Simulation summary

Formula, Symmetry, Method, Longest distance from Ti to its first shell of neighbours [Å]
C49 TiSi₂, Cmcm, r²SCAN, 2.806